Computed values

## RbMgAs in P4/nmm
PBEsol results
unit cell volume: 169.0 Å³
number of formula units Z: 2
volume per atom: 28.17 Å³

## Ti4SnSb2 in I-42d
r2SCAN results
unit cell volume (28 atoms): 552.4 Å³

## Ga4AlAs2N3 in P1
PET-OMat-S+D3(BJ) (machine-learned potential) results
unit cell volume (Z = 1): 149.9 Å³

## ScNi3 in Cmcm
r2SCAN results
unit cell volume (Z = 12): 613.9 Å³